Au-In-Bi compound Au₃InBi in P3m1, no. 156, (0001) in-plane biaxial strain of +3%
functional: LAK
calculated E_g: 0.00 eV